RbSbS2 (space group No. 2), hydrogen interstitial defect
functional: r2SCAN+rVV10 with HSE06 band edges
zero-phonon line for electron capture in charge state 0: 1.36 eV
lattice reorganization energy λ (e⁻ capture, initial q = 0): 1.14 eV

MgAl2GeO6 (space group C2/c), (010) surface, 10.2 Å film
functional: HISS
surface electron affinity χ: 2.95 eV

Pd7Pt3(100) surface (space group No. 12), 6.9 Å film
functional: MS-PBEl
remark: doubtful
electronic density of states near the Fermi level (within about 0.2 eV): 1.755 states/eV per atom

Pb2LaNaO6 (space group No. 123)
functional: PBEsol
mean atomic volume: 14.9 Å³ per atom

YScO3 (space group Ia-3), random alloy
functional: r²SCAN
energy of mixing: 31.6 meV/atom
interaction parameter Ω: 0.316 eV per shared site
density: 4.52 g cm⁻³
excess volume over the linear Vegard interpolation between end members: 0.1 %

PbTi2Ba3O9 (space group No. 164), chlorine-for-oxygen substitution (next to 2 Ti), 1 in 18
functional: PBEsol
length of lattice vector a: 5.838 Å
lattice constant c: 7.190 Å
average distance from the impurity site to the 2 nearest atoms: 2.468 Å
relative variation of the volume per atom: 5.963 %

AgRhSr3 (space group No. 14)
functional: r²SCAN
smallest rhodium–rhodium separation d_min: 2.66 Å
smallest silver–silver separation d_min: 2.90 Å
minimum strontium–rhodium bond distance d_min: 3.01 Å

SnZnLa (space group No. 194)
functional: r²SCAN
L*: 77
CIELAB red-green coordinate a*: 1
color parameter b*: 3
C* value in CIELAB color space: 3